Computed values

Task: estimate the DFT-HSE06 result for S2 Sn1 in #227.
Answer: calculated lowest direct bandgap 2.17 eV
In the lab, S2 Sn1 (CdI2 type, P-3m1) shows a smallest direct gap of 2.88 eV (single crystal, forbidden direct transitions, optical absorption).

Task: estimate the DFT-r2SCAN result for P1 Pt1 Sc1 in #11.
Answer: number of 3d electrons per scandium atom in filled states 2.0, centre of gravity of the occupied Sc 3d states with respect to the Fermi energy -3.19 eV, number of 5d electrons per platinum atom in filled states 8.8, centre of gravity of the occupied Pt 5d states with respect to the Fermi energy -4.51 eV, number of 3p electrons per phosphorus atom in filled states 3.9 and centre of gravity of the occupied P 3p states with respect to the Fermi energy -5.10 eV

Task: estimate the DFT-r2SCAN result for Cs1 K1 Li12 Na2 O16 Si4 in #87.
Answer: phonon free energy at 50 K 78 meV per atom, phonon free energy at 100 K 77 meV per atom, phonon free energy at 200 K 69 meV per atom, phonon free energy at 298 K 55 meV per atom, phonon free energy at 600 K -23 meV per atom and phonon free energy at 1000 K -179 meV per atom

Task: estimate the DFT-HSE06 result for the (110) surface plane of Al1 Ir1 Rh1 Zn1 in #216 (10.5 Å thin film).
Answer: average DOS within approximately ±0.2 eV of the Fermi level 0.235 states/eV per atom

Task: estimate the DFT-r2SCAN result for the (010) surface plane of monoclinic Ba<sub>2</sub>MgSi<sub>2</sub>O<sub>7</sub> (outermost layer 2 Ba, subsurface 2 O).
Answer: outward displacement of the outermost Ba atoms relative to the slab centre -0.35 Å

Q: What does mBEEF give for GdMnTiSn2 in I-4m2 (remark: not the ground state; doubtful)?
A: The magnetization M is 1.7 Bohr magnetons per atom.

Task: estimate the DFT-r2SCAN result for Ag7 Al5 Y1 in #44.
Answer: absorption cross section per unit volume of a small sphere in water from 400 to 700 nm 14 μm²/μm³ and absorption cross section per unit volume of a small sphere in water from 700 to 1350 nm 4.1 μm²/μm³

Task: estimate the r2SCAN+rVV10 result for Cs1 Eu2 I6 K1 in #38.
Answer: site-projected magnetic moment of Eu 6.92 μB

Q: What does PBEsol+DMFT give for D022 NbAl<sub>3</sub> in #139?
A: The max. long-lived d moment (PM state) is 0.080 μB, the largest unscreened (instantaneous) d-shell local moment is 1.699 μB and the quasiparticle mass enhancement is 1.086.

Task: estimate the DFT-r2SCAN result for Al1 As1 Cd1 Ge3 Se1 Si3 in #160.
Answer: V/N 23 Å³/atom

Task: estimate the r2SCAN+SOC result for Mn1 Rh3 Zn3 in #166.
Answer: orbital contribution to the Rh magnetic moment with spins oriented along the c axis -0.011 μB and orbital moment of Rh for a-axis magnetisation -0.007 μB

Task: estimate the r2SCAN with HSE06 band edges result for the H<sub>i</sub> defect in Ba1 La2 O5 Zn1 in #140.
Answer: (-1/+1) transition level above the valence band 3.29 eV and (-1/+1) transition level below the conduction band 1.36 eV